Formula  Symmetry  System  Functional  Remark  Lowest stable charge [e]
α-Al2O3  R-3c  C on Al's site next to Ga on Al's site  HSE06  C_Al–Ga_Al(-5) can rearrange into a lower defect; C_Al–Ga_Al(-5) has rearranged away from the named sites; the host may rearrange around C_Al–Ga_Al(-5); some electrons of C_Al–Ga_Al(-5) may be the host's own; C_Al–Ga_Al(-5) may not be converged; shallow levels aren't counted  -5
3C-gallium(III) phosphide  -  P vacancy  HSE06  v_P(-3) can rearrange into a lower defect; v_P can rearrange into a lower defect; a lower state of v_P(-3) may be missing; shallow levels aren't counted  -3
ferroelectric orthorhombic hafnia  -  complex formed by a Hf vacancy and a substitutional Ti impurity at the Hf site  HSE06  Ti_Hf–v_Hf(-6) may not be converged; Ti_Hf–v_Hf can rearrange into a lower defect; shallow levels aren't counted  -6